Simulation summary

Crystal	Space group	Case	Theory	Remark	Result
ZrFe4Si2	#58	-	r²SCAN	-	logarithmic volume derivative of the magnetic moment 1.07; B 149 GPa
Sb3SeS3(101) surface	#2	-	r²SCAN+D4	perhaps lowered by a distortion	γ_surf 0.23 J m⁻²
TiIn31P32	P-43m	-	r²SCAN+rVV10	-	volume per atom 25.4 Å³/atom
La3PtGe3	#12	-	r²SCAN	-	Ge 4s orbital occupancy per atom 1.3; occupied Ge 4s band center relative to the Fermi level -8.59 eV; Ge 4p orbital occupancy per atom 2.8; occupied Ge 4p band center relative to the Fermi level -2.53 eV
HfRuGe	#189	-	r²SCAN	-	Ge 4p orbital occupancy per atom 3.0; occupied Ge 4p band center relative to the Fermi level -3.98 eV
Mg2SnO4	#36	-	r²SCAN0	-	enthalpy of formation -2.43 eV/atom
CsGaTe2(110) surface	#15	terminated by 2 Te, with Ga beneath, from the bulk band edges	HSE06	-	surface electron affinity (EA) 2.66 eV
La3CuSiS7	P63	Si on Cu's site, in the growth that favours it most	r²SCAN with HSE06 band edges	further charges may be stable	defect formation energy at mid-gap 0.87 eV
Cu2MgSnSe4	#82	-	r²SCAN	-	one-dimensional rms displacement of Cu atoms at 0 K 0.055 Å; one-dimensional rms displacement of Mg atoms at 0 K 0.061 Å; one-dimensional rms displacement of Sn atoms at 0 K 0.039 Å; one-dimensional rms displacement of Se atoms at 0 K 0.044 Å
CuPd5AuSn	#38	-	mBEEF	-	calculated energy band gap 0.00 eV
Mn5Pd6Ge	#12	-	r²SCAN + SOC	-	κ (magnetic hardness) 0.90; BH_max limit 15 kJ/m³; spin-only saturation magnetization μ₀M_s 0.28 T
C16H18RuS2	P-1	99Ru Mössbauer spectrum	r²SCAN+rVV10	-	Ru isomer shift relative to Ru metal -0.54 mm/s; ruthenium nuclear quadrupole coupling e²Qq 0.33 mm/s; electric field gradient (EFG) Vzz at ruthenium nuclei 4.20 ×10²¹ V/m²; EFG asymmetry parameter η at the Ru site 0.97